compound	space group	method	hole-band spin splitting [meV]	conduction-electron spin splitting [meV]
RbZnSbBr6	P312, No. 149	r2SCAN + SOC	75	370